Compound & Space group & Theory & Result \\
\hline
SrCaZnP₂ (strontium calcium zinc phosphide) & Cmc2₁ & r²SCAN & unit cell volume 490.0 Å³; number of atoms in the cell 20 \\
ReWSe₂Te₂ & P3m1 & optB88-vdW & unit cell volume (6 atoms) 145.5 Å³; volume per atom 24.26 Å³ \\
Rb2NaAgF6 & Fm-3m & r²SCAN & unit cell volume (40 atoms) 639.2 Å³ \\
tetradymite-type Sb₂SeTe₂ & R-3m & r2SCAN+rVV10 & unit cell volume (hexagonal axes, 15 atoms) 464.4 Å³ \\